First-principles data

With r2SCAN, we obtain for Sm₅Nb₂O₁₂ in C2/m (remark: 4f levels left out) a ΔE_hull of 1 meV atom⁻¹, a crystal density of 6.91 g/cm^3 and a total magnetic moment without the 4f contribution of 0.00 μB per formula unit.
With r2SCAN, we obtain for FrIrTeO6 in Imma a ΔE_hull of 0.0 meV atom⁻¹, a crystal density of 8.00 g/cm^3 and an energy of formation including the spin-orbit interaction of -1.174 eV atom⁻¹.
Calculations on C₁₃H₁₃NO₄ in C2 with r²SCAN+rVV10 yield a ΔE_hull of 303 meV atom⁻¹, a cohesive energy of 4.92 eV atom⁻¹ and a crystal density of 1.39 g/cm^3.
Calculations on Cs₇Co₄F₁₅ in P2₁/c with r²SCAN+U yield a ΔE_hull of 0.0 meV atom⁻¹ and a crystal density of 4.80 g/cm^3.